Formula & Functional & Remark & Result \\
\hline
P63/mmc C(0001) on Fd-3m Ge(100) & r2SCAN+rVV10 & this method failed a lab check: work of separation & work of separation 0.23 J/m² \\
Fm-3m BaF2(110) on I4/mmm Ba3In2O6(001) & r2SCAN+rVV10 & - & work of separation 0.954 J/m²; shortest distance across 2.55 Å; interface dipole -0.498 eV \\
Cu(111)/Ta2O5(110) interface & r2SCAN+rVV10 & this method failed a lab check: work of separation & work of separation 1.04 J/m² \\
Fe3O4(100)/MnAl(001) interface & r2SCAN+rVV10 & - & work of separation 1.73 J/m²; shortest distance across 2.07 Å; contact potential 0.07 eV \\
LiGa(110)/HfSiO4(100) interface & r2SCAN+rVV10 & this method failed a lab check: work of separation & work of separation 1.05 J/m² \\
ZnSb2O6(100)/SrSi6N8(100) interface & r2SCAN+rVV10 & - & work of separation 3.60 J/m²; shortest distance across 1.66 Å; interface dipole 0.336 eV \\
Ni3Sn4(100)/AgAlS2(110) interface & r2SCAN+rVV10 & this method failed a lab check: work of separation & work of separation 1.68 J/m² \\
Zr(0001)/NiSi(011) interface & r2SCAN+rVV10 & this method failed its lab check & work of separation 4.09 J/m²; work of adhesion (at most twice the metal's surface energy) 3.90 J/m²; contact angle 0 degrees \\
F-43m ScNiBi(110) on Fm-3m K2S(110) & r2SCAN+rVV10 & - & work of separation 0.87 J/m²; shortest distance across 2.26 Å; interface dipole 2.63 eV \\
hexagonal GaN(10-10)/GdNbO4(110) interface & r2SCAN+rVV10 & - & work of separation 1.53 J/m²; shortest distance across 1.88 Å; interface dipole 1.94 eV \\
Ru(0001)/PbO(001) interface & r2SCAN+rVV10 & this method failed a lab check: a work of adhesion's change between two substrates & work of separation 1.15 J/m²; work of adhesion (at most twice the metal's surface energy) 1.15 J/m²; contact angle 130 degrees \\
Ta2Se(001)/LaOBr(001) interface & r2SCAN+rVV10 & this method failed a lab check: work of separation & work of separation 0.271 J/m² \\
NaLuS2(10-14)/ZrOS(110) interface & r2SCAN+rVV10 & - & work of separation 0.89 J/m²; shortest distance across 2.29 Å; interface dipole -0.70 eV \\
PdCu3(100)/GaS(0001) interface & r2SCAN+rVV10 & this method failed a lab check: work of separation & work of separation 0.87 J/m² \\
Sr2NBr(10-14)/InP(110) interface & r2SCAN+rVV10 & - & work of separation 0.769 J/m²; shortest distance across 2.23 Å; interface dipole -2.11 eV \\
Pt(111)/LaGaO3(110) interface & r2SCAN+rVV10 & this method failed a lab check: work of separation & work of separation 1.21 J/m² \\
F-43m InP(110) on P63/mmc MoSe2(0001) & r2SCAN+rVV10 & - & work of separation 0.273 J/m²; shortest distance across 3.36 Å; interface dipole 0.0470 eV \\
Ag(111) on Sc2Si2O7(110) (thortveitite structure) & r2SCAN+rVV10 & this method failed a lab check: a work of adhesion's change between two substrates & work of separation 0.62 J/m²; work of adhesion (at most twice the metal's surface energy) 0.62 J/m²; contact angle 120 degrees \\
BaMg2As2(10-11)/Ba2PdF6(111) interface, fit 2 & r2SCAN+rVV10 & - & work of separation 0.755 J/m²; shortest distance across 1.95 Å; interface dipole 0.913 eV \\
TiN(100)/CdTe(100) interface & r2SCAN+rVV10 & this method failed a lab check: work of separation & work of separation 0.535 J/m² \\
rhombohedral Ga2O3(0001)/Li2O(111) interface & r2SCAN+rVV10 & - & work of separation 1.51 J/m²; shortest distance across 1.87 Å; interface dipole 2.83 eV \\
LaCuOSe(102)/BaO(100) interface & r2SCAN+rVV10 & - & work of separation 0.92 J/m²; shortest distance across 2.02 Å; interface dipole 1.93 eV \\
Cu3Ge(100)/LaVO4(011) interface & r2SCAN+rVV10 & this method failed a lab check: work of separation & work of separation 0.45 J/m² \\
PtGe2(010)/MgO(100) interface & r2SCAN+rVV10 & this method failed a lab check: work of separation & work of separation 0.725 J/m² \\